Calculated properties

formula	space group	system	theory	remark	electron mobility at 300 K (mean over directions) [cm²/(V s)]	electron mobility at 300 K (in the basal plane) [cm²/(V s)]	electron mobility at 300 K (along c) [cm²/(V s)]
Mg1 O2 Zn1	R3m, #160	under 6 GPa pressure	PBEsol on HSE06 bands with spin–orbit coupling	doubtful	201.8	202.8	199.8
RbKCa2As2	P4mm	-	PBEsol on HSE06 bands with spin–orbit coupling	-	108.7	113.2	99.64